1. CoIrTa (space group P6_3/mmc): optB88-vdW conventional cell volume (6 atoms) 84.96 Å³
2. GaCuGe3 (space group P3_121): r²SCAN volume of the unit cell (Z = 3) 264.3 Å³
3. NbTiBa2O6 (space group P4/mmm): PBEsol cell volume 131.5 Å³, number of formula units Z 1, volume per atom 13.15 Å³
4. TiSi2 (space group Fm-3m): LAK unit cell volume 213.0 Å³, number of formula units Z 4, volume per atom 17.75 Å³
5. In4AuAg3O8 (space group R-3m): r2SCANh volume of the unit cell (hexagonal axes, Z = 3) 702.8 Å³, volume per atom 14.64 Å³
6. AlAsO4 (space group C2221): r²SCAN cell volume V (24 atoms) 363.6 Å³
7. Fe4As3PTe4 (space group P1): PBEsol unit cell volume 204.7 Å³, number of atoms in the cell 12, volume per atom 17.06 Å³
8. Hf3In2Ga (space group Pbcm): r²SCAN volume of the conventional unit cell (Z = 4) 493.9 Å³, volume per atom 20.58 Å³
9. Pd4BaGe4 (space group I4/m): MACE-MPA-0 (machine-learned potential) conventional cell volume 362.1 Å³, number of formula units Z 2, volume per atom 20.12 Å³
10. MgYRh2Si2 (space group P-3m1): r2SCAN+SOC conventional cell volume (6 atoms) 100.6 Å³
11. PbHgSe2 (space group Pmc21): r²SCAN cell volume V (Z = 2) 268.3 Å³
12. Hg6Zn2SeSTe6 (space group R3m): PBEsol conventional cell volume (hexagonal axes) 1483 Å³, number of formula units Z 3, volume per atom 30.90 Å³